Compound, Space group, System, Theory, Result
Y4Zr3O12, P-1, interstitial Zr, r2SCAN with HSE06 band edges, zero-phonon line for hole capture in charge state +3 3.61 eV; structural relaxation energy after a defect of charge +3 captures a hole 0.94 eV; mean phonon energy ħω for hole capture at q = +3 63 meV; lower bound on the electron–phonon coupling strength (Huang–Rhys S) for hole capture at defect charge +3 15.0; classical barrier for nonradiative hole capture in charge state +3 1.90 eV; peak photon energy emitted if hole capture by the +3 charge state is radiative 2.67 eV
monoclinic O, "C2/m, #12", -, r2SCAN+D3(BJ), minimum optical phonon frequency ω_min at the Γ point (imaginary modes negative) 34.62 1/cm
orthorhombic Ti₄FeRu₃, "Pmmm, #47", -, DFT (r2SCAN), C44 159 GPa; C55 89.8 GPa; C66 89.4 GPa
tetragonal Ru₂TaSn, "I4/mmm, #139", -, DFT (r2SCAN), resistivity–mean free path product along the worst axis 97.0 ×10⁻¹⁶ Ω m²